Simulation summary

At the r2SCAN level, Ti5Sn [Cmmm] shows a cell volume V (Z = 2) of 213.5 Å³.
At the PBEsol level, MgSn2HgSe4 [P2/m] shows a cell volume V of 192.5 Å³ and a number of atoms in the cell of 8.
According to PET-OMat-S (machine-learned potential), YInP2 [R-3m] has a cell volume V (hexagonal axes) of 265.1 Å³ and a number of atoms in the cell of 12.
At the AM05 level, LuNbO4 [P2_1/c] shows a cell volume V of 154.6 Å³ and a number of formula units Z of 2.
According to PET-OMat-S (machine-learned potential), Zn4BiAs2 [P1] has a cell volume V (14 atoms) of 305.6 Å³.
According to PBE, Fe2SnSi [P-6m2] has a cell volume V (12 atoms) of 181.7 Å³.
According to HSE06, CaC2O2N2 [R-3] has a cell volume V (hexagonal axes) of 699.9 Å³ and a number of formula units Z of 9.
According to r2SCAN+rVV10, BaY2S4 [C2/m] has a cell volume V (28 atoms) of 726.0 Å³.
According to HSE06, SrCu2O4 [P4/mnc] has a cell volume V (14 atoms) of 197.5 Å³.
At the r2SCAN level, VSbO4 [Pnna] shows a cell volume V of 299.8 Å³ and a number of atoms in the cell of 24.
At the PBE level, ScSn3N4 [Pm-3m] shows a cell volume V of 111.0 Å³, a number of atoms in the cell of 8 and a volume per atom of 13.87 Å³.
At the rev-vdW-DF2 level, PbMgS2 [R3m] shows a cell volume V (hexagonal axes) of 337.8 Å³, a number of formula units Z of 3 and a volume per atom of 28.15 Å³.
According to r2SCAN, La2AgAuO4 [P-1] has a cell volume V (8 atoms) of 146.1 Å³.
At the revTPSS level, α-Na2MoO4 shows a cell volume V of 765.5 Å³ and a number of atoms in the cell of 56.
According to r2SCAN, Rb2PdGeO4 [P4_2/n] has a cell volume V of 1350 Å³ and a number of formula units Z of 8.
According to r2SCAN, TiPd8Ge2 [C2/m] has a cell volume V of 331.1 Å³, a number of formula units Z of 2 and a volume per atom of 15.05 Å³.
According to HSE06, Zr2VMo [R-3m] has a cell volume V (hexagonal axes) of 225.2 Å³, a number of atoms in the cell of 12 and a volume per atom of 18.77 Å³.
According to rev-vdW-DF2, MgPb2O3 [P4mm] has a cell volume V of 219.6 Å³, a number of atoms in the cell of 12 and a volume per atom of 18.30 Å³.
At the r2SCAN+rVV10 level, AuGeP [Cc] shows a cell volume V (Z = 4) of 236.2 Å³.
At the BEEF-vdW level, Ca2H3Br [P-3m1] shows a cell volume V of 94.23 Å³ and a number of atoms in the cell of 6.
According to r2SCAN, L12 Ni3Co [Pm-3m] has a cell volume V of 42.45 Å³, a number of formula units Z of 1 and a volume per atom of 10.61 Å³.
At the AM05 level, VTlF3 [Pm-3m] shows a cell volume V (Z = 1) of 72.40 Å³.
According to PET-OMAD-S+D3(BJ) (machine-learned potential), Li4ZnCd3P4 [P-43m] has a cell volume V of 201.1 Å³, a number of formula units Z of 1 and a volume per atom of 16.76 Å³.
At the r2SCAN+rVV10 level, Cs4K2BiP [P-6m2] shows a cell volume V of 369.0 Å³, a number of formula units Z of 1 and a volume per atom of 46.12 Å³.
At the rev-vdW-DF2 level, PdN6H12O4 [C2/m] (remark: doubtful: the cells may be in different spin or electronic states, so their differences needn't come from the stated change) shows a cell volume V (Z = 2) of 400.3 Å³.
At the r2SCAN level, Cs4SiTe4 [P-43m] shows a cell volume V of 434.9 Å³ and a number of atoms in the cell of 9.
According to r2SCAN+rVV10, AgCd2AlS4 [I-42m] has a cell volume V of 367.2 Å³, a number of formula units Z of 2 and a volume per atom of 22.95 Å³.
At the PBEsol level, Ti2NbGaH [P4/mmm] shows a cell volume V (5 atoms) of 65.80 Å³.
According to vdW-DF2, SbH [Ama2] (remark: doubtful: it relaxed to a cell whose proportions differ from the given one's by over 8%) has a cell volume V (8 atoms) of 200.8 Å³.
At the LAK level, BaSr2MgO [P4/mmm] shows a cell volume V (5 atoms) of 162.3 Å³.
At the PBE level, TaIr [P4/mmm] shows a cell volume V (Z = 1) of 32.22 Å³ and a volume per atom of 16.11 Å³.
At the PET-OMAD-S (machine-learned potential) level, Cd2AgAu5 [I4/mmm] shows a cell volume V of 278.5 Å³, a number of atoms in the cell of 16 and a volume per atom of 17.40 Å³.